{"formula": "beta-Si3N4", "sg": "P63/m", "case": "Al on Si's site next to a vacancy of N", "xc": "HSE", "remark": "shallow levels aren't counted", "highest stable q [e]": 2, "lowest stable charge state q_min [e]": -2}
{"formula": "SnSi7", "sg": "P21/m", "case": "neutral Si vacancy (site 6 of 7), 32-atom cell", "xc": "TM", "density of states N(E) averaged over approximately E_F ± 0.4 eV [states/eV per atom]": 0.161}
{"formula": "Fr2CuVS4", "sg": "Fddd", "xc": "r2SCAN+rVV10", "cell volume per atom [Å^3/atom]": 29.5}
{"formula": "In4La4Y3", "sg": "Immm, no. 71", "xc": "r²SCAN", "electronic density of states at the Fermi level N(E_F) [per eV per atom]": 0.78}
{"formula": "C9H7NO4Zn", "sg": "C2/c, no. 15", "case": "S on the O site, site 8f at 0.21 0.01 0.3", "xc": "r2SCAN+rVV10 with HSE06 band edges", "trap level E_t − E_v (+/0) [eV]": 0.92, "trap depth E_c − E_t (+/0) [eV]": 3.78}
{"formula": "rhombohedral Ca2AsI(0001)/cubic GaN(110), fit 2", "xc": "r2SCAN+rVV10", "work of interfacial separation [J/m^2]": 0.313, "shortest nearest-neighbor distance across the interface [Å]": 2.79, "interface dipole Δ [eV]": -0.857}
{"formula": "Ga2O7Si2", "sg": "P21/c, no. 14", "case": "O self-interstitial, in the growth that favours it most", "xc": "r2SCAN with HSE06 band edges", "remark": "further charges may be stable", "defect formation energy ΔH_D,q (q = +2, E_F = E_V) [eV]": 1.18, "defect formation energy ΔH_D,q (q = +1, E_F = E_V) [eV]": 1.81, "defect formation energy ΔH_D,q (q = 0, E_F = E_V) [eV]": 3.29, "defect formation energy ΔH_D,q (q = -1, E_F = E_V) [eV]": 6.46, "defect formation energy ΔH_D,q (q = -2, E_F = E_V) [eV]": 9.47}
{"formula": "Rh7Sn2Sr3", "sg": "R-3m, no. 166", "xc": "r²SCAN", "Fermi-level DOS projected onto Sr 4d orbitals (per eV per Sr atom)": 0.27, "Fermi-level DOS projected onto Rh 4d orbitals (per eV per Rh atom)": 1.05, "Fermi-level DOS projected onto Sn 5s orbitals (per eV per Sn atom)": 0.10, "Fermi-level DOS projected onto Sn 5p orbitals (per eV per Sn atom)": 0.27}
{"formula": "RuTi4", "sg": "I4/m, no. 87", "xc": "r²SCAN", "E_form [eV per atom]": -0.35}
{"formula": "Ca2AgNiN2", "sg": "Pmmm", "xc": "r²SCAN", "Fermi-level DOS projected onto Ag 4d orbitals (per eV per Ag atom)": 0.014, "Fermi-level DOS projected onto Ca 3d orbitals (per eV per Ca atom)": 0.071, "Fermi-level DOS projected onto Ni 3d orbitals (per eV per Ni atom)": 0.62, "Fermi-level DOS projected onto N 2p orbitals (per eV per N atom)": 0.19}
{"formula": "CCrKO7P", "sg": "P21, no. 4", "xc": "r2SCAN+U", "size of the Cr NMR quadrupolar coupling C_Q [MHz]": 27.4, "highest NQR transition frequency for Cr [MHz]": 13.7, "principal component of the electric field gradient at the carbon site [×10²¹ V/m²]": 2.61, "EFG asymmetry (C)": 0.68, "principal component of the electric field gradient at the phosphorus site [×10²¹ V/m²]": -1.05, "EFG asymmetry (P)": 0.50}
{"formula": "Cr3Mo5", "sg": "Cmmm, no. 65", "xc": "r2SCAN + spin-orbit coupling", "magnetocrystalline anisotropy K [MJ/m³]": 0.045, "magnetic anisotropy energy (MAE) [meV per magnetic atom]": 0.0045, "spin part of the magnetisation [T]": 0.09}
{"formula": "Cu2MgF6", "sg": "Pnnm", "xc": "HSE", "largest sphere-integrated Cu moment magnitude [Bohr magnetons]": 0.83}
{"formula": "non-crystalline Ge0.07Sb0.38Te0.55", "xc": "r2SCAN+rVV10", "remark": "a learned potential made the glass", "mass density (ρ) [g/cm^3]": 5.856, "elastic modulus (E) [GPa]": 22.951, "mean coordination number": 2.720, "average bond length [Å]": 2.871, "ΔE_f [eV per atom]": 0.019}
{"formula": "P-6m2 TaN(10-10) on Fdd2 PtF4(100)", "xc": "r2SCAN+rVV10", "shortest nearest-neighbor distance across the interface [Å]": 2.13, "interface dipole Δ [eV]": -3.98}
{"formula": "Cs2NiTeO6", "sg": "P-3m1", "case": "at 8 GPa", "xc": "evGW@r2SCAN", "calculated smallest direct gap [eV]": 5.177}